First-principles data

formula, space group, system, theory, remark, result
BiAsO4, P21/c, holes, r2SCAN + spin-orbit coupling, -, Seebeck coefficient at 900 K (doping 1e+18 per cm³) 803 μV/K; Seebeck coefficient at 900 K (doping 1e+19 per cm³) 604 μV/K; Seebeck coefficient at 900 K (doping 1e+20 per cm³) 406 μV/K; Seebeck coefficient at 900 K (doping 1e+21 per cm³) 209 μV/K
Pb(OH)I, Pnma, holes, HSE06 + spin-orbit coupling, -, Seebeck coefficient at 900 K (doping 1e+18 per cm³) 786 μV/K; Seebeck coefficient at 900 K (doping 1e+19 per cm³) 588 μV/K; Seebeck coefficient at 900 K (doping 1e+20 per cm³) 391 μV/K; Seebeck coefficient at 900 K (doping 1e+21 per cm³) 204 μV/K
Ag2 B1 In1 S4, I4̄, holes, r2SCAN + spin-orbit coupling, -, Seebeck coefficient at 900 K (doping 1e+18 per cm³) 766 μV/K; Seebeck coefficient at 900 K (doping 1e+19 per cm³) 568 μV/K; Seebeck coefficient at 900 K (doping 1e+20 per cm³) 371 μV/K; Seebeck coefficient at 900 K (doping 1e+21 per cm³) 183 μV/K
Ag2 Ba1 S4 Ti1, I222, conduction electrons, HSE06 + spin-orbit coupling, -, Seebeck coefficient at 900 K (doping 1e+18 per cm³) -718 μV/K; Seebeck coefficient at 900 K (doping 1e+19 per cm³) -532 μV/K; Seebeck coefficient at 900 K (doping 1e+20 per cm³) -337 μV/K; Seebeck coefficient at 900 K (doping 1e+21 per cm³) -165 μV/K
θ-TaN, P-6m2, holes, r2SCAN + spin-orbit coupling, "The undoped crystal's own electrons and holes change the coefficient by 10 μV/K or more up to 10¹⁹ per cm³ at 300 K, up to 10²⁰ at 600 K and up to 10²⁰ at 900 K, and the second set's often at heavier doping and lower temperature too. Those values hang on the overlap, and on giving electrons and holes the same relaxation time. r2SCAN can close a real gap. HSE06 gives these bands no gap", Seebeck coefficient at 900 K (doping 1e+18 per cm³) 52 μV/K; Seebeck coefficient at 900 K (doping 1e+19 per cm³) 56 μV/K; Seebeck coefficient at 900 K (doping 1e+20 per cm³) 82 μV/K
akimotoite (magnesium metasilicate), -, conduction electrons, r2SCAN + spin-orbit coupling, -, Seebeck coefficient at 900 K (doping 1e+18 per cm³) -521 μV/K; Seebeck coefficient at 900 K (doping 1e+19 per cm³) -324 μV/K; Seebeck coefficient at 900 K (doping 1e+20 per cm³) -145 μV/K
O4 Se4 Ti1 Y4, C2/m, conduction electrons, HSE06 + spin-orbit coupling, -, Seebeck coefficient at 900 K (doping 1e+18 per cm³) -623 μV/K; Seebeck coefficient at 900 K (doping 1e+19 per cm³) -453 μV/K; Seebeck coefficient at 900 K (doping 1e+20 per cm³) -254 μV/K; Seebeck coefficient at 900 K (doping 1e+21 per cm³) -42 μV/K
Al2SbP, P-4m2, electrons, r2SCAN + spin-orbit coupling, "The undoped crystal's own electrons and holes change the coefficient by 10 μV/K or more up to 10¹⁸ per cm³ at 900 K, and the second set's often at heavier doping and lower temperature too. Those values hang on the gap, and on giving electrons and holes the same relaxation time. r2SCAN usually makes a gap too narrow. HSE06 gives these bands a gap of 1.05 eV", Seebeck coefficient at 900 K (doping 1e+18 per cm³) -465 μV/K; Seebeck coefficient at 900 K (doping 1e+19 per cm³) -346 μV/K; Seebeck coefficient at 900 K (doping 1e+20 per cm³) -169 μV/K
Ba2 O5 Y2, P4/mmm, conduction electrons, HSE06 + spin-orbit coupling, -, Seebeck coefficient at 900 K (doping 1e+18 per cm³) -599 μV/K; Seebeck coefficient at 900 K (doping 1e+19 per cm³) -401 μV/K; Seebeck coefficient at 900 K (doping 1e+20 per cm³) -212 μV/K; Seebeck coefficient at 900 K (doping 1e+21 per cm³) -78 μV/K
SbO(AsO4), C2/c, holes, r2SCAN + spin-orbit coupling, -, Seebeck coefficient at 900 K (doping 1e+18 per cm³) 834 μV/K; Seebeck coefficient at 900 K (doping 1e+19 per cm³) 635 μV/K; Seebeck coefficient at 900 K (doping 1e+20 per cm³) 437 μV/K; Seebeck coefficient at 900 K (doping 1e+21 per cm³) 238 μV/K
Mg1 O6 Pd1 Y2, P2₁/c, conduction electrons, HSE06 + spin-orbit coupling, -, Seebeck coefficient at 900 K (doping 1e+18 per cm³) -802 μV/K; Seebeck coefficient at 900 K (doping 1e+19 per cm³) -603 μV/K; Seebeck coefficient at 900 K (doping 1e+20 per cm³) -405 μV/K; Seebeck coefficient at 900 K (doping 1e+21 per cm³) -209 μV/K
O7 S1 Te2, Pmn2₁, holes, r2SCAN + spin-orbit coupling, -, Seebeck coefficient at 900 K (doping 1e+18 per cm³) 774 μV/K; Seebeck coefficient at 900 K (doping 1e+19 per cm³) 576 μV/K; Seebeck coefficient at 900 K (doping 1e+20 per cm³) 378 μV/K; Seebeck coefficient at 900 K (doping 1e+21 per cm³) 183 μV/K